First-principles data

At the r2SCAN+rVV10 level, rhombohedral PaOI₂ (R3m) (at 300 K) shows a third-order force as a percentage of the second-order force for classical thermal displacements of 16, a percent 4-phonon contribution to τ⁻¹ of heat-carrying phonons of 10 and a Wigner coherence term as a percentage of total κL of 0.00.